Simulation summary

optB88-vdW run on orthorhombic ZnSnS2 [Imma] finished: conventional cell volume (16 atoms) = 398.5 Å³, volume per atom = 24.91 Å³
DFT (PBEsol) run on monoclinic CGeSi3 [C2/m] finished: volume of the unit cell (20 atoms) = 325.7 Å³, volume per atom = 16.29 Å³
r2SCAN meta-GGA run on tetragonal BiSc2O2 [I4/mmm] finished: cell volume V (10 atoms) = 171.2 Å³
DFT (PBE) run on SnGe13 [Cm] finished: volume of the unit cell (28 atoms) = 693.4 Å³, volume per atom = 24.76 Å³
HSE06+D3(BJ) run on monoclinic ZrTi2SSe5 [Cm] finished: volume of the unit cell = 380.7 Å³, number of atoms in the cell = 18
r2SCAN meta-GGA run on trigonal Hf2SiN4 [P-3m1] finished: unit cell volume (14 atoms) = 169.7 Å³
DFT (PBEsol) run on ZrTi [Pmma] finished: cell volume V = 78.36 Å³, number of formula units Z = 2, volume per atom = 19.59 Å³
r2SCAN meta-GGA run on orthorhombic WAlSe4 [Pmmm] finished: unit cell volume (12 atoms) = 265.0 Å³, volume per atom = 22.08 Å³